Simulation summary

We ran PBEsol on Pt2SiGe2 (R3m) and found that its volume of the conventional unit cell (hexagonal axes) is 615.6 Å³ and its number of atoms in the cell is 30.
We ran r2SCAN on trigonal ZrPd2P2 (P-3m1) and found that its volume of the unit cell is 82.80 Å³ and its number of atoms in the cell is 5.
We ran r²SCAN+rVV10 on trigonal AgBi4Te2 (P-3m1) and found that its unit-cell volume is 458.2 Å³ and its number of atoms in the cell is 14.
We ran r²SCAN+rVV10 on orthorhombic Ag2SeO4 (silver selenate) (Fddd) and found that its volume of the conventional unit cell is 780.1 Å³, its number of formula units Z is 8 and its volume per atom is 13.93 Å³.